DFT results

monoclinic Tl2GaCrO6 [C2/m] by r²SCAN → energy above hull 131 meV/atom, cohesive energy 4.23 eV/atom, states at Fermi level 0.02 per eV per atom, unenhanced Sommerfeld coefficient 0.6 mJ/(mol K²), density 9.30 g/cm³, formation energy with spin-orbit coupling -1.460 eV/atom
monoclinic Ca4Pd4As3 [C2/c] by r²SCAN → energy above hull 10 meV/atom, cohesive energy 4.05 eV/atom, states at Fermi level 0.30 per eV per atom, unenhanced Sommerfeld coefficient 7.9 mJ/(mol K²), density 6.07 g/cm³
hexagonal Sc6IrGe2 [P-62m] by r²SCAN → energy above hull 53 meV/atom, cohesive energy 5.14 eV/atom, states at Fermi level 0.66 per eV per atom, unenhanced Sommerfeld coefficient 14.04 mJ/(mol K²), density 5.46 g/cm³, formation energy with spin-orbit coupling -0.800 eV/atom
La6Se5S [C2/m] by r2SCAN+rVV10 → energy above hull 3 meV/atom, cohesive energy 5.80 eV/atom, states at Fermi level 0.58 per eV per atom, unenhanced Sommerfeld coefficient 16.4 mJ/(mol K²), density 6.31 g/cm³